r2SCAN predicts that Pd5AgZn6 (Cmmm) has an imaginary part of the interband dielectric function at 0.5 eV of 27, an imaginary part of the interband dielectric function at 0.75 eV of 18, an imaginary part of the interband dielectric function at 1 eV of 15, an imaginary part of the interband dielectric function at 1.25 eV of 12, an imaginary part of the interband dielectric function at 1.5 eV of 9.1 and an imaginary part of the interband dielectric function at 2 eV of 7.3.
r2SCAN predicts that Lu5Ni19B6 (P6/mmm) has an imaginary part of the interband dielectric function at 0.5 eV of 85, an imaginary part of the interband dielectric function at 0.75 eV of 57, an imaginary part of the interband dielectric function at 1 eV of 46, an imaginary part of the interband dielectric function at 1.25 eV of 32, an imaginary part of the interband dielectric function at 1.5 eV of 26 and an imaginary part of the interband dielectric function at 2 eV of 21.
r2SCAN predicts that LiAcPt2Si2 (P-3m1) has an imaginary part of the interband dielectric function at 3 eV of 7.8 and an imaginary part of the interband dielectric function at 5 eV of 7.3.
r2SCAN predicts that MgFeRuP2 (I-4m2) has an imaginary part of the interband dielectric function at 3 eV of 11 and an imaginary part of the interband dielectric function at 5 eV of 11.
r2SCAN gives Sc5MgRh4 (P4/mmm) an imaginary part of the interband dielectric function at 3 eV of 7.2 and an imaginary part of the interband dielectric function at 5 eV of 11.
r2SCAN+U predicts that CuRh2O4 (Fd-3m) has an imaginary part of the interband dielectric function at 0.5 eV of 7.6, an imaginary part of the interband dielectric function at 0.75 eV of 8.3, an imaginary part of the interband dielectric function at 1 eV of 3.6, an imaginary part of the interband dielectric function at 1.25 eV of 3.8, an imaginary part of the interband dielectric function at 1.5 eV of 1.7 and an imaginary part of the interband dielectric function at 2 eV of 4.2.
r2SCAN gives Ca3Mg7Pt4 (C2/m) an imaginary part of the interband dielectric function at 0.5 eV of 78, an imaginary part of the interband dielectric function at 0.75 eV of 59, an imaginary part of the interband dielectric function at 1 eV of 41, an imaginary part of the interband dielectric function at 1.25 eV of 32, an imaginary part of the interband dielectric function at 1.5 eV of 24 and an imaginary part of the interband dielectric function at 2 eV of 14.
r2SCAN predicts that La2InGa2 (Cmmm) has an imaginary part of the interband dielectric function at 0.5 eV of 44, an imaginary part of the interband dielectric function at 0.75 eV of 31, an imaginary part of the interband dielectric function at 1 eV of 29, an imaginary part of the interband dielectric function at 1.25 eV of 31, an imaginary part of the interband dielectric function at 1.5 eV of 26 and an imaginary part of the interband dielectric function at 2 eV of 22.
r2SCAN predicts that Hf2ZnN (Cmcm) has an imaginary part of the interband dielectric function at 0.5 eV of 29, an imaginary part of the interband dielectric function at 0.75 eV of 35, an imaginary part of the interband dielectric function at 1 eV of 33, an imaginary part of the interband dielectric function at 1.25 eV of 27, an imaginary part of the interband dielectric function at 1.5 eV of 21 and an imaginary part of the interband dielectric function at 2 eV of 22.
r2SCAN gives EuB6 (Pm-3m) an imaginary part of the interband dielectric function at 3 eV of 6.5 and an imaginary part of the interband dielectric function at 5 eV of 8.4.
r2SCAN gives NbNiZn (Pmma) an imaginary part of the interband dielectric function at 3 eV of 20 and an imaginary part of the interband dielectric function at 5 eV of 11.
r2SCAN predicts that YAgAl3 (I4mm) has an imaginary part of the interband dielectric function at 3 eV of 22 and an imaginary part of the interband dielectric function at 5 eV of 6.0.